Computed values

orthorhombic SrScAgTe3 in Cmcm by PBEsol -> volume of the conventional unit cell 668.4 Å³, number of formula units Z 4, volume per atom 27.85 Å³
NaInAs in C2/m by HSE06 -> volume of the conventional unit cell (Z = 4) 324.5 Å³
Li4C4Bi in P3m1 by r2SCAN -> volume of the conventional unit cell (18 atoms) 255.6 Å³, volume per atom 14.20 Å³
Pd3Pt4In in C2/m by r2SCAN -> volume of the conventional unit cell (Z = 2) 249.4 Å³